Formula; Symmetry; Method; Remark; Result
Ba2LaS3; P-3m1; r²SCAN; -; unit cell volume (6 atoms) 180.2 Å³
CsPbInBrCl5; P1; r²SCAN; -; unit cell volume (Z = 1) 339.7 Å³
BiI3; R-3c; r2SCAN+rVV10; -; "unit cell volume (hexagonal axes, Z = 6) 1000 Å³; volume per atom 41.67 Å³"
ZrTi2Cu2Zn2; C2/m; r²SCAN; -; "unit cell volume 215.3 Å³; number of formula units Z 2; volume per atom 15.38 Å³"
NbOsAs; F-43m; HSE12; -; "unit cell volume 209.5 Å³; number of atoms in the cell 12"
TiSnO; P3m1; MACE-MPA-0 (machine-learned potential); doubtful: it relaxed to a cell whose proportions differ from the given one's by over 8%; "unit cell volume 63.47 Å³; number of formula units Z 1"
Cu2NiSn; Cmcm; PBE; -; "unit cell volume 223.8 Å³; number of formula units Z 4; volume per atom 13.99 Å³"
behierite (BTaO4); -; LDA; -; "unit cell volume (Z = 4) 207.9 Å³; volume per atom 8.662 Å³"
hcp Cd; -; PBE+D3(BJ); -; "unit cell volume 42.26 Å³; number of atoms in the cell 2"
CaPdTe; F-43m; r2SCAN0; -; "unit cell volume (12 atoms) 292.2 Å³; volume per atom 24.35 Å³"
In2Te3; Imm2; LDA; -; "unit cell volume 337.2 Å³; number of formula units Z 2"
Mg2La3In; P4/mmm; MACE-MPA-0 (machine-learned potential); -; "unit cell volume 186.1 Å³; number of formula units Z 1"
W4SeTe7; P3m1; rev-vdW-DF2; -; "unit cell volume 297.7 Å³; number of formula units Z 1; volume per atom 24.81 Å³"
Ni4Be3; P4/mmm; r²SCAN; -; "unit cell volume 65.59 Å³; number of atoms in the cell 7; volume per atom 9.370 Å³"
CdHg4SSe4; I-4m2; r2SCAN+rVV10; -; "unit cell volume 563.4 Å³; number of formula units Z 2; volume per atom 28.17 Å³"
Y2TcH6; P-3m1; PBEsol; -; unit cell volume (9 atoms) 86.58 Å³
TiMoTc; Cmmm; r²SCAN; -; unit cell volume (12 atoms) 181.0 Å³
SrClI; C2/m; PBEsol+D3(BJ); -; "unit cell volume 403.4 Å³; number of atoms in the cell 12"
(NH4)2PdBr6; Fm-3m; r2SCAN+rVV10; -; unit cell volume (68 atoms) 1071 Å³
NaHS3; P21; r²SCAN; -; unit cell volume (10 atoms) 197.2 Å³
HfPd9Ag2; P4/mmm; r²SCAN; -; "unit cell volume 187.2 Å³; number of formula units Z 1; volume per atom 15.60 Å³"
KRbAuBr3I; Pm; optB88-vdW; -; "unit cell volume 257.7 Å³; number of atoms in the cell 7; volume per atom 36.81 Å³"
NaYSSe; R3m; PBEsol; -; "unit cell volume (hexagonal axes) 281.9 Å³; number of atoms in the cell 12; volume per atom 23.49 Å³"
SrTiO3; P4mm; MACE-MPA-0 (machine-learned potential); -; "unit cell volume 61.73 Å³; number of atoms in the cell 5"
BaHgSn; P63/mmc; r²SCAN; -; "unit cell volume (6 atoms) 205.2 Å³; volume per atom 34.20 Å³"
BiSmCuO4; I4mm; MACE-MPA-0 (machine-learned potential); -; "unit cell volume (14 atoms) 195.8 Å³; volume per atom 13.98 Å³"
A15 Mo3Ir; -; PBEsol; -; "unit cell volume 120.3 Å³; number of atoms in the cell 8; volume per atom 15.04 Å³"
CuAsPCl; P3m1; PBE+D3(BJ); -; unit cell volume (Z = 1) 72.84 Å³
FeRhO3; R-3; r2SCAN+rVV10; -; "unit cell volume (hexagonal axes, 60 atoms) 616.8 Å³; volume per atom 10.28 Å³"
Mg2Zn3O5; I4/mmm; MACE-MPA-0 (machine-learned potential); -; "unit cell volume 200.0 Å³; number of atoms in the cell 20; volume per atom 9.998 Å³"
YSc4N5; C2/m; r²SCAN; -; unit cell volume (20 atoms) 241.2 Å³
CsPbBr3; Cmcm; LDA; doubtful: it relaxed to a cell whose proportions differ from the given one's by over 8%; "unit cell volume 692.7 Å³; number of atoms in the cell 20"